Simulation summary

formula; symmetry; functional; ZT_max (p-type, T = 600 K, κph scaled from 300 K)
tetragonal HgZnTe2; I-42d; derived from AMSET without the carriers' screening of phonons (r²SCAN's bands fitted to HSE06's, with spin-orbit coupling), and from the phonons' Boltzmann equation (r²SCAN); 0.87
stannite CuZn2InS4; I-42m; derived from AMSET without the carriers' screening of phonons (r²SCAN's bands fitted to HSE06's, with spin-orbit coupling), and from the phonons' Boltzmann equation (r²SCAN+rVV10); 0.149